r2SCAN run on La-Mg-Ga compound La3Mg2Ga4 [#12] finished: plasma energy ħω_p = 2.42 eV, root mean square (RMS) electron velocity on the Fermi surface = 3.45 ×10⁵ m/s, bulk resistivity × electron mean free path = 30.2 ×10⁻¹⁶ Ω m², min. plasma freq. = 1.74 eV, ωp,max = 2.95 eV, ρλ along the most favorable axis = 21.5 ×10⁻¹⁶ Ω m²
r2SCAN run on olivine-type NaSmGeO4 finished: modulus of the germanium nuclear quadrupole coupling e²Qq/h = 29.4 MHz, highest zero-field quadrupole resonance frequency of the Ge nuclei = 4.51 MHz
HSE06 + SOC run on BaAg2SiTe2Se2 [#5], free holes finished: absolute Seebeck coefficient S(T = 300 K) at doping level N = 1e+18 cm⁻³ = 362 uV/K, absolute Seebeck coefficient S(T = 300 K) at doping level N = 1e+19 cm⁻³ = 176 uV/K, absolute Seebeck coefficient S(T = 300 K) at doping level N = 1e+20 cm⁻³ = 52 uV/K
LDA run on Sc-Zr compound Sc4Zr5 [#139], (110)-oriented surface, 13.5 Å film finished: workfunction = 2.6 eV
r2SCAN run on double perovskite LiLa2SbO6 finished: conduction-band Fröhlich electron–phonon coupling constant = 3.17, polaron binding energy for electrons = 203 meV, polaron mass for electrons = 2.2 m0, averaged LO-phonon energy ELO = 61 meV
r2SCAN run on La2Pd3CuAs4 (lanthanum palladium copper arsenide) [#115] finished: 3d orbital population per Cu atom (occupied states) = 9.7, occupied Cu 3d band center relative to the Fermi level = -3.17 eV, 4s orbital population per As atom (occupied states) = 1.6, occupied As 4s band center relative to the Fermi level = -11.55 eV, 4p orbital population per As atom (occupied states) = 3.6, occupied As 4p band center relative to the Fermi level = -3.86 eV
MACE-MPA-0 (machine-learned potential) run on CuAgIn2Se2Te2 [#1], +1.5% shear strain between [010] and [100] finished: lowest q = 0 optical phonon frequency ν_opt (minus sign if imaginary) = 39.94 cm-1
r2SCAN run on SnGe4C [#119], at 3 GPa finished: lowest q = 0 optical phonon frequency ν_opt (minus sign if imaginary) = 54.34 cm-1
a hydrogen-like model (on r2SCAN+rVV10's band mass) run on BiSb3Te6 [#160], Cl_Te (remark: a hydrogen-like estimate) finished: donor ionisation energy EC − ED calculated with HSE06 = 0.00 eV, ionisation energy of the defect's deepest level with respect to the nearer band edge (HSE06) = 0.00 eV
r2SCAN run on Ta5W3N8 (tantalum tungsten nitride) [#12] finished: average distance between W and its 6 nearest neighbours = 2.209 angstrom, average distance between Ta and its 6 nearest neighbours = 2.214 angstrom
r2SCAN run on sinhalite (MgAlBO4), (110)-oriented surface, outermost layer BO, subsurface 2 O and O finished: energy of occupied surface states above the valence band maximum = 1.26 eV, bulk CBM minus lowest unoccupied surface-state energy = 1.69 eV, directionally averaged tensile surface stress = -0.4 N/m
r2SCAN + SOC run on Cu2ZrTeSe2 [C2/m] (remark: The undoped crystal's own electrons and holes change the coefficient by 10 μV/K or more up to 10¹⁸ per cm³ at 300 K, up to 10¹⁹ at 600 K and up to 10²⁰ at 900 K, and the second set's often at heavier doping and lower temperature too. Those values hang on the gap, and on giving electrons and holes the same relaxation time. r2SCAN usually makes a gap too narrow. HSE06 gives these bands a gap of 0.57 eV) finished: thermopower S at 300 K (undoped, direction of third-highest electrical conductivity) = -248 uV/K, thermopower S at 600 K (undoped, direction of third-highest electrical conductivity) = -202 uV/K, thermopower S at 900 K (undoped, direction of third-highest electrical conductivity) = -166 uV/K